{"compound": "MgVO3", "space_group": "Cmcm", "method": "DFT-r2SCAN", "unit cell volume [Å³]": 277.3, "number of formula units Z": 4}